DFT results

Ba2MnNpS6 (C2/m), 237Np Mössbauer spectrum; r²SCAN; isomer shift against NpAl2 (Np) -25 mm/s
monoclinic Na2AuNpO6 (C2/m), 237Np Mössbauer spectrum; r²SCAN; isomer shift against NpAl2 (Np) -79 mm/s
orthorhombic Cs2KNpO5 (Immm), 237Np Mössbauer spectrum; r²SCAN; isomer shift against NpAl2 (Np) -81 mm/s; quadrupole coupling (Np) -90.71 mm/s; field gradient Vzz (Np) -46.4 ×10²¹ V/m²; field gradient's asymmetry (Np) 0.11
rhombohedral Sc6NpO12 (R-3), 237Np Mössbauer spectrum; r²SCAN; isomer shift against NpAl2 (Np) -64 mm/s